First-principles data

Task: estimate the r2SCAN+U and HSE06 result for NiTi4(PO4)6 (R-3, no. 148).
Answer: frequency of the highest polar LO mode 1297 1/cm

Q: What does DFT (r2SCAN) give for SrZnOS (P63mc)?
A: The frequency of the highest polar LO mode is 617 1/cm.

Task: estimate the r2SCAN and r2SCAN+rVV10 result for Mg2TeS (I-42d).
Answer: frequency of the highest polar LO mode 387 1/cm

Q: What does r2SCAN and r2SCAN+rVV10 give for Pb2PdCl6 (P21/c, no. 14)?
A: The frequency of the highest polar LO mode is 332 1/cm.

Task: estimate the DFT (r2SCAN) result for Ba4Ti11O26 (P1).
Answer: frequency of the highest polar LO mode 920 1/cm

Q: What does r2SCAN+U and HSE06 give for ludwigite (Mg2FeO2(BO3))?
A: The frequency of the highest polar LO mode is 1375 1/cm.

Q: What does r2SCAN and HSE06 give for AgTiMoO6 (P1, no. 1)?
A: The frequency of the highest polar LO mode is 857 1/cm.

Q: What does DFT (r2SCAN) give for LiInO2 (I41/amd, no. 141)?
A: The frequency of the highest polar LO mode is 672 1/cm.